Simulation summary

AgBa4C2LiO10 (space group I-42m) was studied in MACE-MPA-0 (machine-learned potential), where its formation energy equals -2.19 eV/atom.
Within r2SCAN, Ru2ZrSn (space group P4/mmm) is found to have a sunlight absorbed by an opaque piece of 50 %, a daylight through a 10 nm film of 21 %, a width of hyperbolic range of 0.00 eV and a mean interband ε2 from 800 to 2500 nm of 23.
The Pd(i) defect in palladium iodate (space group Pbca) was studied in r²SCAN+rVV10 with HSE06 band edges, where its transition level above valence band (+2/+1) equals 0.70 eV, its transition level below conduction band (+2/+1) equals 2.15 eV, its transition level above valence band (+1/0) equals 1.61 eV, its transition level below conduction band (+1/0) equals 1.24 eV, its transition level above valence band (0/-1) equals 2.29 eV and its transition level below conduction band (0/-1) equals 0.56 eV.
CuI3Zn (space group P-1) was studied in r²SCAN+rVV10, where its energy above hull equals 57 meV/atom, its cohesive energy equals 2.46 eV/atom, its density equals 5.14 g/cm³ and its formation energy with spin-orbit coupling equals -0.410 eV/atom.
Within HSE06, Nb2O9Pb4 (space group P63/m) is found to have a calculated band gap of 3.82 eV.
B1 lithium fluoride was studied in LAK, where its elastic constant C44 equals 68.7 GPa and its elastic constant C66 equals 68.7 GPa. Measurements on it find a C44 of 63.2 GPa (cubic, single crystal, 298 K).
Within LDA, AlAsSSi (space group P3m1) (+1% biaxial strain in the (0001) plane) is found to have a median energy of the optical transitions of 4.470 eV.
TiTa3V2N6 (space group R32) was studied in PET-OMat-S (machine-learned potential), where its bulk modulus equals 327 GPa.